According to r2SCAN+rVV10, C$_{10}$H$_{12}$N$_4$O$_5$S$_2$Zn (C2/c, No. 15) has an energy above the convex hull of 168 meV per atom, a cohesive energy of 4.74 eV per atom and a ρ of 1.91 g/cm3.